Calculated properties

Crystal  Space group  Case  Functional  Remark  Result
Be2Ge2AsP3  C2  As vacancy, in the growth that favours it most  r²SCAN with HSE06 band edges  -  defect formation energy of the +1 charge state for EF at the valence band edge 1.52 eV; defect formation energy of the 0 charge state for EF at the valence band edge 1.93 eV; defect formation energy of the -1 charge state for EF at the valence band edge 2.84 eV
RbAgSe4  P212121  Br on Se's site, site 4a at 0.19 0.86 0.1, in the growth that favours it most  r²SCAN+rVV10 with HSE06 band edges  -  defect formation energy of the +1 charge state for EF at the valence band edge 0.59 eV; defect formation energy of the 0 charge state for EF at the valence band edge 1.27 eV; defect formation energy of the -1 charge state for EF at the valence band edge 2.25 eV
monoclinic SrBiO3  -  fluorine at the oxygen position, site 4e at 0.34 0.04 0.24, in equilibrium with the phases into which the crystal would decompose  r²SCAN with HSE06 band edges  further charges may be stable  defect formation energy of the +1 charge state for EF at the valence band edge 0.24 eV; defect formation energy of the -1 charge state for EF at the valence band edge 1.91 eV
BaB2Se4  Cccm, #66  silicon at the boron position, in the growth that favours it most  r²SCAN+rVV10 with HSE06 band edges  further charges may be stable  defect formation energy of the +1 charge state for EF at the valence band edge 0.04 eV; defect formation energy of the -1 charge state for EF at the valence band edge 4.46 eV
K3Ag3As2  R-3m  Ag on K's site, site 6c at 0 0 0.41, in the growth that favours it most  r²SCAN+rVV10 with HSE06 band edges  -  defect formation energy of the 0 charge state for EF at the valence band edge 0.95 eV; defect formation energy of the -1 charge state for EF at the valence band edge 2.56 eV; defect formation energy of the -2 charge state for EF at the valence band edge 4.41 eV
reidite (ZrSiO4)  -  antisite zirconium on the silicon sublattice, in the growth that favours it most  r²SCAN with HSE06 band edges  -  defect formation energy of the +1 charge state for EF at the valence band edge 0.24 eV; defect formation energy of the 0 charge state for EF at the valence band edge 0.95 eV; defect formation energy of the -2 charge state for EF at the valence band edge 13.36 eV
LiCa2C3H  P4/mbm  H vacancy, in the growth that favours it most  r²SCAN with HSE06 band edges  -  defect formation energy of the +1 charge state for EF at the valence band edge -0.25 eV; defect formation energy of the 0 charge state for EF at the valence band edge 0.20 eV; defect formation energy of the -1 charge state for EF at the valence band edge 1.55 eV
AgBO2  Cc, #9  beryllium at the boron position, in equilibrium with the phases into which the crystal would decompose  r²SCAN with HSE06 band edges  further charges may be stable  defect formation energy of the -1 charge state for EF at the valence band edge 1.43 eV
wurtzite-derived Mg2SbN3  -  nitrogen self-interstitial, in equilibrium with the phases into which the crystal would decompose  r²SCAN with HSE06 band edges  further charges may be stable  defect formation energy of the +1 charge state for EF at the valence band edge 2.31 eV; defect formation energy of the 0 charge state for EF at the valence band edge 3.39 eV; defect formation energy of the -1 charge state for EF at the valence band edge 5.81 eV
Pr2MoB2O9  P-1  B vacancy, site 2i at 0.24 0.75 0.84, in the growth that favours it most  r²SCAN with HSE06 band edges  further charges may be stable  defect formation energy of the -3 charge state for EF at the valence band edge 12.25 eV
ZnGaAsS  R3m  F on S's site, in the growth that favours it most  r²SCAN with HSE06 band edges  -  defect formation energy of the +1 charge state for EF at the valence band edge 0.42 eV; defect formation energy of the -1 charge state for EF at the valence band edge 2.57 eV; defect formation energy of the -2 charge state for EF at the valence band edge 5.04 eV; defect formation energy of the -3 charge state for EF at the valence band edge 6.96 eV
CdPtGeO5  C2/c, #15  oxygen self-interstitial, in equilibrium with the phases into which the crystal would decompose  r²SCAN with HSE06 band edges  further charges may be stable  defect formation energy of the 0 charge state for EF at the valence band edge 2.54 eV; defect formation energy of the -2 charge state for EF at the valence band edge 3.24 eV
Zn2SiO4-II  -  phosphorus at the silicon position, in the growth that favours it most  r²SCAN with HSE06 band edges  -  defect formation energy of the +1 charge state for EF at the valence band edge -3.38 eV; defect formation energy of the 0 charge state for EF at the valence band edge 1.29 eV
WSeS  P-6m2, #187  fluorine at the selenium position, in the growth that favours it most  r²SCAN+rVV10 with HSE06 band edges  further charges may be stable  defect formation energy of the +1 charge state for EF at the valence band edge 0.78 eV; defect formation energy of the -1 charge state for EF at the valence band edge 3.59 eV
Ca2BiO2(AsO4)  Cmc2_1, #36  calcium-site vacancy, in the growth that favours it most  r²SCAN with HSE06 band edges  -  defect formation energy of the +2 charge state for EF at the valence band edge 2.31 eV; defect formation energy of the +1 charge state for EF at the valence band edge 2.87 eV; defect formation energy of the -1 charge state for EF at the valence band edge 4.21 eV; defect formation energy of the -2 charge state for EF at the valence band edge 5.64 eV
Bi14O16(SeO4)5  C2, #5  oxygen self-interstitial, in equilibrium with the phases into which the crystal would decompose  r²SCAN with HSE06 band edges  further charges may be stable  defect formation energy of the +1 charge state for EF at the valence band edge 0.15 eV; defect formation energy of the 0 charge state for EF at the valence band edge 1.12 eV; defect formation energy of the -1 charge state for EF at the valence band edge 2.84 eV; defect formation energy of the -2 charge state for EF at the valence band edge 4.17 eV
chalcopyrite LiAlTe2  -  antisite aluminum on the lithium sublattice, in the growth that favours it most  r²SCAN+rVV10 with HSE06 band edges  -  defect formation energy of the -4 charge state for EF at the valence band edge 14.69 eV
Ta2Pd3Se8  Pbam, #55  tungsten at the tantalum position, in the growth that favours it most  r²SCAN with HSE06 band edges  -  defect formation energy of the +1 charge state for EF at the valence band edge -0.23 eV; defect formation energy of the 0 charge state for EF at the valence band edge 0.76 eV
AgMg2GaS4  I-42m, #121  nitrogen at the sulfur position, in the growth that favours it most  r²SCAN with HSE06 band edges  further charges may be stable  defect formation energy of the +2 charge state for EF at the valence band edge 3.65 eV; defect formation energy of the +1 charge state for EF at the valence band edge 4.03 eV; defect formation energy of the 0 charge state for EF at the valence band edge 3.25 eV; defect formation energy of the -1 charge state for EF at the valence band edge 4.35 eV
Sb2Te3  C2/m, #12  iodine at the tellurium position, site 4i at 0.43 0 0.14, in the growth that favours it most  r²SCAN+rVV10 with HSE06 band edges  -  defect formation energy of the +1 charge state for EF at the valence band edge 0.61 eV; defect formation energy of the 0 charge state for EF at the valence band edge 1.13 eV; defect formation energy of the -1 charge state for EF at the valence band edge 1.74 eV
Cu2B2SeS3  C2, #5  silicon at the boron position, in the growth that favours it most  r²SCAN with HSE06 band edges  -  defect formation energy of the +1 charge state for EF at the valence band edge 0.47 eV; defect formation energy of the 0 charge state for EF at the valence band edge 2.65 eV; defect formation energy of the -1 charge state for EF at the valence band edge 4.54 eV
NaLiB2N2H10  P-1, #2  phosphorus at the nitrogen position, site 2i at 0.11 0.76 0.14, in equilibrium with the phases into which the crystal would decompose  r²SCAN with HSE06 band edges  -  defect formation energy of the +2 charge state for EF at the valence band edge -2.57 eV
tetragonal zircon BiVO4  -  vanadium self-interstitial, in the growth that favours it most  r²SCAN with HSE06 band edges  further charges may be stable  defect formation energy of the +5 charge state for EF at the valence band edge -8.93 eV; defect formation energy of the +4 charge state for EF at the valence band edge -7.47 eV; defect formation energy of the +3 charge state for EF at the valence band edge -5.72 eV; defect formation energy of the +2 charge state for EF at the valence band edge -3.40 eV
β-Lu2Si2O7  -  nitrogen at the oxygen position, site 2c at 0 0 0.5, in the growth that favours it most  r²SCAN with HSE06 band edges  -  defect formation energy of the 0 charge state for EF at the valence band edge 2.21 eV; defect formation energy of the -1 charge state for EF at the valence band edge 5.09 eV
MgZn2N2  P-3m1, #164  iron at the magnesium position, in equilibrium with the phases into which the crystal would decompose  r²SCAN with HSE06 band edges  further charges may be stable  defect formation energy of the 0 charge state for EF at the valence band edge 1.45 eV; defect formation energy of the -1 charge state for EF at the valence band edge 3.87 eV
TaTe4I  P-1, #2  hydrogen at an interstitial site, in the growth that favours it most  r²SCAN+rVV10 with HSE06 band edges  further charges may be stable  defect formation energy of the +1 charge state for EF at the valence band edge 0.79 eV; defect formation energy of the -1 charge state for EF at the valence band edge 1.96 eV
ZnSnAsP  I2_12_12_1, #24  zinc-site vacancy, in the growth that favours it most  r²SCAN with HSE06 band edges  further charges may be stable  defect formation energy of the +1 charge state for EF at the valence band edge 1.80 eV; defect formation energy of the 0 charge state for EF at the valence band edge 2.04 eV; defect formation energy of the -2 charge state for EF at the valence band edge 2.79 eV
low-pressure Mg3BN3  -  magnesium-site vacancy, site 4f at 1/3 2/3 0.12, in the growth that favours it most  r²SCAN with HSE06 band edges  -  defect formation energy of the 0 charge state for EF at the valence band edge 4.54 eV; defect formation energy of the -1 charge state for EF at the valence band edge 4.93 eV; defect formation energy of the -2 charge state for EF at the valence band edge 6.62 eV
zinc-blende InAs  F-43m  Be on In's site, in the growth that favours it most  r²SCAN+rVV10 with HSE06 band edges  -  defect formation energy of the 0 charge state for EF at the valence band edge 0.76 eV; defect formation energy of the -1 charge state for EF at the valence band edge 0.78 eV
Na4AgF5  Immm, #71  chlorine at the fluorine position, site 2d at 0.5 0 0.5, in the growth that favours it most  r²SCAN with HSE06 band edges  -  defect formation energy of the 0 charge state for EF at the valence band edge 1.20 eV
AgCuCdSiSe4  I-4, #82  aluminum at the silicon position, in the growth that favours it most  r²SCAN with HSE06 band edges  -  defect formation energy of the 0 charge state for EF at the valence band edge 0.93 eV; defect formation energy of the -1 charge state for EF at the valence band edge 1.05 eV
Zn2TeSe  I-42d  Al on Zn's site, in the growth that favours it most  r²SCAN+rVV10 with HSE06 band edges  -  defect formation energy of the +1 charge state for EF at the valence band edge -0.96 eV; defect formation energy of the 0 charge state for EF at the valence band edge 1.30 eV; defect formation energy of the -1 charge state for EF at the valence band edge 3.66 eV